DFT results

r2SCAN run on SnPbBa (P3m1, #156) finished: Vzz at the Sn nucleus = -7.66 ×10²¹ V/m², EFG asymmetry parameter η at the Sn site = 0.00
r2SCAN run on Ti4Ir5Ga (P4/mmm) finished: calculated Eg^SOC = 0.00 eV
r2SCAN run on AlLaO3 (Cmcm, #63), T = 600 K finished: ω at 50% κph accumulation = 56 cm⁻¹, ω at 90% κph accumulation = 322 cm⁻¹
r2SCAN run on amorphous NiTi alloy (atomic ratio Ni:Ti = 50:50) (remark: a learned potential made the glass; this method failed its lab check) finished: κe + κL at 100 K = 1.74 W m-1 K-1, κe + κL at 150 K = 2.45 W m-1 K-1, κe + κL at 200 K = 3.10 W m-1 K-1, κe + κL at 250 K = 3.72 W m-1 K-1, κe + κL at 400 K = 5.55 W m-1 K-1, κe + κL at 500 K = 6.80 W m-1 K-1
r2SCAN+rVV10 with HSE06 band edges run on WSeS (P-3m1, #164), F dopant on a S site (F(S)), at the allowed chemical potentials that minimize its formation energy finished: formation energy (charge +1, Fermi level at VBM) = 1.33 eV, formation energy (charge 0, Fermi level at VBM) = 1.96 eV, formation energy (charge -1, Fermi level at VBM) = 3.34 eV
PBEsol run on Al3Cu2PtZr3 (P-62m, #189) finished: c33 = 219.4 GPa, c44 = 103.5 GPa, isotropic Poisson ratio (VRH) = 0.271, longitudinal acoustic velocity (polycrystalline average) = 5.726 km s⁻¹, transverse elastic wave velocity in the polycrystal = 3.211 km s⁻¹, θD^el = 416.9 K
r2SCAN run on CuYO3 (Pnma, #62), T = 600 K finished: median vg (heat carriers, lowest-κ direction) = 2.2 km s⁻¹, median relaxation time of heat-carrying phonons along the lowest-κ direction = 5.7 ps
r2SCAN run on Sr2BiInO6 (P21/c) finished: mean Bader effective charge QB of Sr = 1.63 e, mean Bader effective charge QB of Bi = 2.58 e, mean Bader effective charge QB of In = 1.98 e, mean Bader effective charge QB of O = -1.30 e
r2SCAN run on AgAsS2O8 (R-3, #148) finished: average Bader volume of Ag = 19.3 Å³, average Bader volume of As = 11.3 Å³, average Bader volume of S = 3.5 Å³, average Bader volume of O = 13.6 Å³
r2SCAN run on Zn8AgPt4 (Pmm2, #25) finished: DOS(EF) = 0.24 per eV per atom
r2SCAN+rVV10 run on NH4CN7 (P2_1, #4) (remark: without LO-TO splitting) finished: ω_max(Γ) = 3515 cm⁻¹
rev-vdW-DF2 run on ScTe3 (Cmcm) finished: D_calc = 6.34 g/cm^3, formation energy with respect to competing phases = 58 meV/atom, D(EF) = 0.307 per eV per atom
rSCAN run on Al2BPAs2 (P3m1, #156), (0001) in-plane biaxial strain of -1% finished: calculated bandgap energy = 0.67 eV
r2SCAN run on Rh2MgSb (Fm-3m, #225) finished: average Bader volume of Mg = 5.1 Å³, average Bader volume of Rh = 19.6 Å³, average Bader volume of Sb = 18.5 Å³
r2SCAN run on Sc2Eu2Ge2O (I4/mmm, #139) finished: μ_0M_s = 1.08 T, degree of spin polarisation at the Fermi energy = 28 %
r2SCAN run on RhCo2Cr (I-4m2, #119) finished: magnetization M = 0.25 Bohr magnetons per atom